Simulation summary

Crystal; Space group; Theory; Remark; Result; observed
Y2Fe3RuAs2P2; C2; PBEsol+DMFT; -; Sommerfeld coefficient γ 16.04 mJ/(mol K²); -
a-Te-Si-Ge-Se (21 at.% Si, 15 at.% Ge and 8 at.% Se, balance Te); -; r2SCAN+rVV10; a learned potential made the glass; "phonon entropy at room temperature 5.05 k_B per atom; vibrational zero-point energy 28.3 meV per atom"; -
Ni-Rh-Zn compound NiRh14Zn; Amm2; r2SCAN; -; "E_above_hull 41 meV per atom; cohesive energy per atom 5.16 eV per atom; electronic DOS g(E_F) 1.24 per eV per atom; band value of the electronic specific heat coefficient 46.7 mJ/(mol K²); ρ 11.98 g/cc"; -
thallium cobalt tantalum sulfide (TlCoTaS3); P21/m; r2SCAN; -; "E_above_hull 23 meV per atom; cohesive energy per atom 4.77 eV per atom; electronic DOS g(E_F) 0.19 per eV per atom; band value of the electronic specific heat coefficient 2.70 mJ/(mol K²); ρ 7.27 g/cc; ΔH_f (incl. SOC) -0.808 eV per atom"; -
Ba-Sr compound Ba7Sr8; P42/mnm; r2SCAN; -; "E_above_hull 42 meV per atom; cohesive energy per atom 1.88 eV per atom; electronic DOS g(E_F) 0.97 per eV per atom; band value of the electronic specific heat coefficient 34.2 mJ/(mol K²); ρ 2.97 g/cc"; -
CuSI; C2/m; r2SCAN+rVV10; -; "E_above_hull 63 meV per atom; cohesive energy per atom 3.02 eV per atom; electronic DOS g(E_F) 0.45 per eV per atom; band value of the electronic specific heat coefficient 3.18 mJ/(mol K²); ρ 4.86 g/cc; ΔH_f (incl. SOC) -0.128 eV per atom"; -
amorphous titanium aluminum oxide (Al/(Ti+Al) = 0.4); -; r2SCAN+rVV10; a learned potential made the glass; "phonon entropy at room temperature 1.84 k_B per atom; vibrational zero-point energy 81.3 meV per atom"; -
lanthanum cobalt rhodium arsenide (La2CoRh3As4); P-4m2; r2SCAN; -; "E_above_hull 33 meV per atom; cohesive energy per atom 5.02 eV per atom; electronic DOS g(E_F) 0.42 per eV per atom; band value of the electronic specific heat coefficient 9.9 mJ/(mol K²); ρ 8.52 g/cc"; -
Pd-Au-In compound PdAu3In; Cmcm; r2SCAN; -; "E_above_hull 0.0 meV per atom; cohesive energy per atom 3.60 eV per atom; electronic DOS g(E_F) 0.27 per eV per atom; band value of the electronic specific heat coefficient 3.20 mJ/(mol K²); ρ 15.4 g/cc; ΔH_f (incl. SOC) -0.253 eV per atom"; -
calcium gold germanide (CaAu2Ge2); I4/mmm; r2SCAN; -; "E_above_hull 39 meV per atom; cohesive energy per atom 3.79 eV per atom; electronic DOS g(E_F) 0.28 per eV per atom; band value of the electronic specific heat coefficient 3.25 mJ/(mol K²); ρ 9.41 g/cc; ΔH_f (incl. SOC) -0.467 eV per atom"; density = 9.58 g/cm³ (ThCr2Si2 type, X-ray density, X-ray diffraction)
cobalt rhodium selenide (Co2RhSe6); C2/m; r2SCAN; -; "E_above_hull 16 meV per atom; cohesive energy per atom 3.72 eV per atom; electronic DOS g(E_F) 0.22 per eV per atom; band value of the electronic specific heat coefficient 4.68 mJ/(mol K²); ρ 7.13 g/cc"; -
MnRh7; Fm-3m; r2SCAN; -; "E_above_hull 0.0 meV per atom; cohesive energy per atom 5.29 eV per atom; electronic DOS g(E_F) 1.06 per eV per atom; band value of the electronic specific heat coefficient 20.08 mJ/(mol K²); ρ 11.72 g/cc"; -